When cubic Ca1 Mg1 Ni4 (F4̄3m) is calculated with a learned potential, quasi-harmonic to first order, at constant pressure, on a structure that the potential relaxed and DFT didn't, the heat capacity at constant pressure at 300 K by a learned potential is 142.2 J/(mol K).
When rhombohedral ordered OsTe₀.₇₅Se₁.₂₅ (R3) is calculated with a learned potential, quasi-harmonic to first order, at constant pressure, on a structure that the potential relaxed and DFT didn't, the heat capacity at constant pressure at 300 K by a learned potential is 70.2 J/(mol K).
We ran a learned potential, quasi-harmonic to first order, at constant pressure, without any electrons' part, on a structure that the potential relaxed and DFT didn't on LaPdCu2 (Pmma) and found that its heat capacity at constant pressure at 300 K by a learned potential is 98.4 J/(mol K).
When rhombohedral MgCN₂ (magnesium cyanamide) (R3̄m) is calculated with a learned potential, quasi-harmonic to first order, at constant pressure, without any electrons' part, on a structure that the potential relaxed and DFT didn't, the heat capacity at constant pressure at 300 K by a learned potential is 64.8 J/(mol K).
We ran a learned potential, quasi-harmonic to first order, at constant pressure, without any electrons' part, on a structure that the potential relaxed and DFT didn't on Sr2Zr3N5 (P21/m) and found that its heat capacity at constant pressure at 300 K by a learned potential is 205 J/(mol K).
We ran a learned potential, quasi-harmonic to first order, at constant pressure, without any electrons' part, on a structure that the potential relaxed and DFT didn't on V2Ru2Ge (R-3m) and found that its heat capacity at constant pressure at 300 K by a learned potential is 115.5 J/(mol K).
We ran a learned potential, quasi-harmonic to first order, at constant pressure, on a structure that the potential relaxed and DFT didn't on cubic P6 Si1 Y8 (Fm3̄m) and found that its heat capacity at constant pressure at 300 K by a learned potential is 346 J/(mol K).
When tetragonal Mn5 N5 Ni1 (P4/mmm) is calculated with a learned potential, quasi-harmonic to first order, at constant pressure, without any electrons' part, on a structure that the potential relaxed and DFT didn't, the heat capacity at constant pressure at 300 K by a learned potential is 228 J/(mol K).